Simulation summary

Q: What does r²SCAN+rVV10 give for Cd(NO3)2·4H2O (Fdd2)?
A: The unit cell volume (Z = 8) is 1525 Å³ and the volume per atom is 9.080 Å³.